crystal, symmetry, system, method, (3+/2+) thermodynamic transition level below the conduction band edge [eV], (2+/+) thermodynamic transition level above the valence band edge [eV], (2+/+) thermodynamic transition level below the conduction band edge [eV], (+/0) thermodynamic transition level above the valence band edge [eV], (+/0) thermodynamic transition level below the conduction band edge [eV]
ordered In₀.₅Ga₀.₅N, "I4̄2d, #122", substitutional Fe on the Ga site, r2SCAN with HSE06 band edges, 1.42, 0.38, 1.11, 0.63, 0.86